Calculated properties

Co3FeSe4 (Cm); r2SCAN+U and HSE06; maximum longitudinal piezoelectric modulus e: 0.30 C/m²; effective d33 along the optimum direction: 6.4 pC/N; largest shear piezoelectric strain coefficient: 11.9 pC/N; magnitude of dh: 3.1 pC/N; max. longitudinal piezo voltage constant g: 77.0 mV m/N; highest thickness coupling coefficient k_t²: 1.8 %
AuAsO4 (I-4); DFT-r2SCAN; maximum longitudinal piezoelectric modulus e: 0.26 C/m²; effective d33 along the optimum direction: 4.0 pC/N; largest shear piezoelectric strain coefficient: 9.3 pC/N; magnitude of dh: 0.0 pC/N; max. longitudinal piezo voltage constant g: 65.3 mV m/N; highest thickness coupling coefficient k_t²: 1.0 %
Bi(TeO3)F (Pca2_1); DFT-r2SCAN; maximum longitudinal piezoelectric modulus e: 0.70 C/m²; effective d33 along the optimum direction: 12.1 pC/N; largest shear piezoelectric strain coefficient: 21.0 pC/N; max. longitudinal piezo voltage constant g: 49.6 mV m/N; maximum squared thickness-shear coupling factor: 5.4 %; largest effective e31 of a substrate-clamped film: 1.73 C/m²
Cu2InGaS4 (I-42m); DFT-r2SCAN; maximum longitudinal piezoelectric modulus e: 0.22 C/m²; effective d33 along the optimum direction: 2.5 pC/N; largest shear piezoelectric strain coefficient: 5.4 pC/N; magnitude of dh: 0.0 pC/N; max. longitudinal piezo voltage constant g: 26.1 mV m/N; highest thickness coupling coefficient k_t²: 0.4 %
BaCuAsS4 (I-4); r2SCAN+rVV10 and r2SCAN; maximum longitudinal piezoelectric modulus e: 0.22 C/m²; effective d33 along the optimum direction: 7.3 pC/N; largest shear piezoelectric strain coefficient: 15.4 pC/N; magnitude of dh: 0.0 pC/N; max. longitudinal piezo voltage constant g: 74.7 mV m/N; highest thickness coupling coefficient k_t²: 0.9 %
Dy3CuSiS7 (P63); DFT-r2SCAN; maximum longitudinal piezoelectric modulus e: 1.51 C/m²; effective d33 along the optimum direction: 29.7 pC/N; largest shear piezoelectric strain coefficient: 33.2 pC/N; magnitude of dh: 6.6 pC/N; max. longitudinal piezo voltage constant g: 147 mV m/N; highest thickness coupling coefficient k_t²: 13.9 %
KLaSi(CN2)4 (P2_12_12); DFT-r2SCAN; maximum longitudinal piezoelectric modulus e: 0.04 C/m²; effective d33 along the optimum direction: 0.4 pC/N; largest shear piezoelectric strain coefficient: 3.6 pC/N; magnitude of dh: 0.0 pC/N; max. longitudinal piezo voltage constant g: 6.5 mV m/N; highest thickness coupling coefficient k_t²: 0.1 %
CrNb3(PO4)6 (R3); r2SCAN+U and HSE06; maximum longitudinal piezoelectric modulus e: 0.17 C/m²; effective d33 along the optimum direction: 1.6 pC/N; largest shear piezoelectric strain coefficient: 2.8 pC/N; magnitude of dh: 0.2 pC/N; max. longitudinal piezo voltage constant g: 18.0 mV m/N; highest thickness coupling coefficient k_t²: 0.2 %
Ag3VSe2S2 (Cmm2); r2SCAN+rVV10 and r2SCAN; maximum longitudinal piezoelectric modulus e: 0.10 C/m²; effective d33 along the optimum direction: 9.9 pC/N; largest shear piezoelectric strain coefficient: 18.4 pC/N; magnitude of dh: 1.1 pC/N; max. longitudinal piezo voltage constant g: 174 mV m/N; highest thickness coupling coefficient k_t²: 0.5 %
CeB4O6(OH)2Cl (Cc); r2SCAN+U and HSE06; maximum longitudinal piezoelectric modulus e: 0.22 C/m²; effective d33 along the optimum direction: 2.7 pC/N; largest shear piezoelectric strain coefficient: 4.8 pC/N; magnitude of dh: 1.2 pC/N; max. longitudinal piezo voltage constant g: 42.4 mV m/N; highest thickness coupling coefficient k_t²: 0.7 %
CaSO4 (P6_422); DFT-r2SCAN; maximum longitudinal piezoelectric modulus e: 0.00 C/m²; effective d33 along the optimum direction: 0.0 pC/N; largest shear piezoelectric strain coefficient: 0.9 pC/N; magnitude of dh: 0.0 pC/N; max. longitudinal piezo voltage constant g: 0.0 mV m/N; highest thickness coupling coefficient k_t²: 0.0 %
BaIrSbO6 (P312); r2SCAN and HSE06; maximum longitudinal piezoelectric modulus e: 0.15 C/m²; effective d33 along the optimum direction: 2.1 pC/N; largest shear piezoelectric strain coefficient: 4.7 pC/N; magnitude of dh: 0.0 pC/N; max. longitudinal piezo voltage constant g: 18.8 mV m/N; highest thickness coupling coefficient k_t²: 0.1 %